With r2SCAN with HSE06 band edges, we obtain for Y vacancy in YSc3O6 [P21/m] (remark: further charges may be stable) a (−1/+1) level relative to the valence band maximum of 0.63 eV, a (−1/+1) level's depth below the conduction band minimum of 3.64 eV, a (−2/−1) level relative to the valence band maximum of 0.66 eV, a (−2/−1) level's depth below the conduction band minimum of 3.61 eV, a (−3/−2) level relative to the valence band maximum of 1.31 eV and a (−3/−2) level's depth below the conduction band minimum of 2.95 eV.
Calculations on Pd₄Ni₅ [I4/mmm] with PBEsol (remark: without LO-TO splitting) yield an ω_max(Γ) of 261 cm^-1.
With HSE06, we obtain for CaMnSnBr6 [P-31c] a calculated min. direct gap of 3.55 eV and a bandgap calculated with spin–orbit coupling (SOC) of 3.33 eV.
With r2SCAN+U, we obtain for LiCr₂F₆ [Pc] an onset of opposite-spin states below the top of the valence band of 4.74 eV and an opposite-spin CBM relative to the overall CBM of 1.17 eV.
Calculations on Rb3TaO4 [I-42m] with r²SCAN yield a crystal density of 4.60 g/cm3, an energy relative to the most stable decomposition products of 39 meV atom⁻¹ and an atomisation energy per atom of 5.07 eV/atom.
Calculations on C₁₀H₁₂N₆O₄S₂ [P1̄] with r2SCAN+rVV10 yield a distance between the nearest hydrogen and nitrogen atoms of 1.01 angstrom, a distance between the nearest carbon and hydrogen atoms of 1.08 angstrom, a distance between the nearest carbon and oxygen atoms of 1.23 angstrom, a distance between the nearest carbon and nitrogen atoms of 1.30 angstrom, a smallest carbon–carbon separation d_min of 1.39 angstrom and a distance between the nearest oxygen and sulfur atoms of 1.43 angstrom.
Calculations on Cu₂InAlO₄ [P2/m] (at a pressure of 1.5 GPa) with mBJ yield a calculated minimum direct band gap of 1.478 eV.
Calculations on Sn substituting for As in thortveitite-type Ca2As2O7 [C2/m] (1 in 6) with HSE06 (remark: doubtful: two programs disagree under PBEsol) yield a substitutional energy of 2.61 eV.
With revM06, we obtain for CuInSiS₄ [I4̄] (-1% (001) biaxial strain) a calculated minimum direct band gap of 4.556 eV.
With r²SCAN, we obtain for Rh₅Pt₄Ga₄ [I4/m] a reflectance at 450 nm of 59 %, a reflectance at 550 nm of 61 %, a reflectance at 633 nm of 63 % and a reflectance at 650 nm of 64 %.
Calculations on ScHfZrAl₃ [Imm2] with r²SCAN yield an enthalpy of formation of -0.45 eV/atom.
Calculations on K2PdC2 [P-3m1] with r2SCAN shifted to the HSE06 gap yield a refractive index for 589 nm light polarised normal to the c axis of 2.07 and a refractive index n_c at 589 nm of 3.47.
Calculations on Pt₃Al₂ [P6₃/mmc] with PBEsol yield a lowest optical-branch frequency at the BZ center (negative for an imaginary mode) of -37.40 cm^-1.
With HSE06, we obtain for KNdGeS4 [P21] (remark: 4f levels left out) a calculated E_gap of 3.33 eV.
With r²SCAN, we obtain for CuInSb [Fmmm] (remark: without LO-TO splitting) an ω_max(Γ) of 147 cm^-1.
With r²SCAN, we obtain for MgZr₂C [R3m] (in the unit cell of MgTi₂C) a product of resistivity and electron mean free path in the ab plane of 14.94 10⁻¹⁶ Ω m² and a product of resistivity and electron mean free path along the c direction of 17.74 10⁻¹⁶ Ω m².